With SevenNet-l3i5 (machine-learned potential), we obtain for NbTaLi₂O₆ in R3̄, no. 148 a volume of the conventional unit cell (hexagonal axes) of 331.0 Å³ and a number of formula units Z of 3.

Calculations on Zn₂CuRu in Fm3̄m, no. 225 with LDA yield a unit cell volume of 195.0 Å³ and a number of formula units Z of 4.